Computed values

Compound	Space group	Theory	Result
Mg14CrAl	Amm2, orthorhombic	r2SCAN	magnetic moment 0.00 μB per atom
La2RuAgZn	P21/m	r2SCAN	unscreened plasma energy of free electrons 2.94 eV; least unscreened plasma energy over polarisations 2.51 eV; lowest plasmon 11.84 eV; plasmonic quality −ε1/ε2 at 633 nm 0.08; sunlight absorbed by an opaque piece 40 %; daylight through a 10 nm film 21 %